Task: estimate the AM05 result for monoclinic CdCa2C3N6 (No. 12).
Answer: volume of the unit cell 338.5 Å³ and number of atoms in the cell 24

Task: estimate the r²SCAN result for Cr2Ni5Ru (Immm).
Answer: volume of the unit cell 186.1 Å³ and number of formula units Z 2

Task: estimate the GGA-PBEsol result for Li3Ga (Fm-3m).
Answer: volume of the unit cell (Z = 4) 248.9 Å³

Task: estimate the r²SCAN result for tetragonal AgSb2F11 (No. 140).
Answer: volume of the unit cell (56 atoms) 875.8 Å³

Task: estimate the BEEF-vdW result for BeZnO2 (I-42d).
Answer: volume of the unit cell (Z = 4) 150.7 Å³ and volume per atom 9.418 Å³

Q: What does GGA-PBEsol give for hexagonal ordered Ge0.75Si0.25 (No. 187)?
A: The volume of the unit cell (8 atoms) is 177.2 Å³.

Q: What does r²SCAN give for trigonal ZrScN2 (No. 164)?
A: The volume of the unit cell is 140.6 Å³, the number of atoms in the cell is 12 and the volume per atom is 11.72 Å³.

Task: estimate the GGA-PBE result for L21 GaNi2Sc.
Answer: volume of the unit cell 221.4 Å³, number of formula units Z 4 and volume per atom 13.84 Å³

Q: What does MS-B86bl give for orthorhombic InCuAuPd (No. 47)?
A: The volume of the unit cell is 63.30 Å³ and the number of formula units Z is 1.

Q: What does GGA-PBEsol give for tetragonal Pt2La2Ca (No. 127)?
A: The volume of the unit cell is 254.8 Å³ and the number of formula units Z is 2.

Task: estimate the GGA-PBE result for MnP-type platinum monogermanide.
Answer: volume of the unit cell (8 atoms) 135.0 Å³

Q: What does r2SCAN+rVV10 give for antiperovskite AlCe3N (No. 221)?
A: The volume of the unit cell (5 atoms) is 116.1 Å³.